According to SevenNet-0 (machine-learned potential), Bi2TaNbO8 (space group C2) has a volume of the conventional unit cell of 327.0 Å³ and a number of atoms in the cell of 24. According to DFT (r2SCAN), triclinic AuGaClBr3 (space group P1) has a volume of the conventional unit cell (Z = 1) of 204.2 Å³ and a volume per atom of 34.04 Å³. At the DFT (r2SCAN) level, tetragonal RuGa2 (space group I4/mmm) shows a volume of the conventional unit cell (6 atoms) of 83.82 Å³. According to GFN1-xTB (tight binding), orthorhombic GaAl2As3 (space group C222) has a volume of the conventional unit cell of 538.3 Å³ and a number of atoms in the cell of 24. At the DFT (PBE) level, monoclinic WMoO4 (space group P2_1/c) shows a volume of the conventional unit cell of 134.9 Å³, a number of formula units Z of 2 and a volume per atom of 11.24 Å³. At the HSE06+D3 level, SrSeO4 (space group P21/c) shows a volume of the conventional unit cell of 341.3 Å³, a number of atoms in the cell of 24 and a volume per atom of 14.22 Å³. At the DFT (r2SCAN) level, trigonal ScCuTe2 (space group P3m1) shows a volume of the conventional unit cell (4 atoms) of 104.1 Å³. According to DFT (PBEsol), trigonal BaMgAg2Nb2O8 (space group P-3) has a volume of the conventional unit cell of 200.3 Å³, a number of atoms in the cell of 14 and a volume per atom of 14.30 Å³. According to DFT (r2SCAN), K2AuAs (space group P3121) has a volume of the conventional unit cell (12 atoms) of 389.9 Å³. At the DFT (r2SCAN) level, monoclinic V2Pd3Au (space group Cm) shows a volume of the conventional unit cell of 178.8 Å³ and a number of atoms in the cell of 12. At the GFN1-xTB (tight binding) level, tetragonal In5PAs4 (space group I-4m2) shows a volume of the conventional unit cell of 555.4 Å³ and a number of formula units Z of 2. According to DFT (PBE), orthorhombic Er2Ir5B4 (space group Fmmm) has a volume of the conventional unit cell (Z = 4) of 606.8 Å³ and a volume per atom of 13.79 Å³. At the HSE12 level, cubic Ti2Ru6B (space group Fm-3m) shows a volume of the conventional unit cell (Z = 4) of 471.7 Å³. According to DFT (r2SCAN), orthorhombic LiSr2Si3 (space group Fddd) has a volume of the conventional unit cell of 2303 Å³ and a number of formula units Z of 16. At the hybrid DFT (HSE06) level, hexagonal K2Au (space group P6/mmm) shows a volume of the conventional unit cell (Z = 1) of 107.8 Å³. At the DFT (PBEsol) level, tetragonal GdYN2 (space group P4/mmm) shows a volume of the conventional unit cell of 58.46 Å³ and a number of atoms in the cell of 4. According to r2SCAN+D3(BJ), tetragonal ordered MgSe0.5Te0.5 (space group P4/mmm) has a volume of the conventional unit cell of 92.19 Å³ and a number of atoms in the cell of 4. At the HISS level, tetragonal InScTi2Ag2 (space group I4mm) (remark: doubtful) shows a volume of the conventional unit cell of 464.7 Å³ and a number of formula units Z of 4. At the hybrid DFT (HSE06) level, orthorhombic Pb2SeTe (space group Pmn2_1) shows a volume of the conventional unit cell of 259.5 Å³, a number of formula units Z of 2 and a volume per atom of 32.44 Å³. According to MACE-MPA-0 (machine-learned potential), rock-salt YSb (space group Fm-3m) has a volume of the conventional unit cell of 240.6 Å³ and a number of atoms in the cell of 8. At the DFT (LDA) level, AlGaSe2Te (space group R3m) shows a volume of the conventional unit cell (hexagonal axes) of 343.9 Å³, a number of atoms in the cell of 15 and a volume per atom of 22.92 Å³. At the DFT (PBEsol) level, defect chalcopyrite CdIn2Te4 (space group I-4) shows a volume of the conventional unit cell of 482.7 Å³ and a number of atoms in the cell of 14. At the DFT (r2SCAN) level, YNiP (space group P63/mmc) shows a volume of the conventional unit cell of 202.2 Å³ and a number of atoms in the cell of 12. At the PET-OMAD-S (machine-learned potential) level, Cu2ZnSnS4 (space group I-42m) shows a volume of the conventional unit cell (Z = 2) of 310.3 Å³.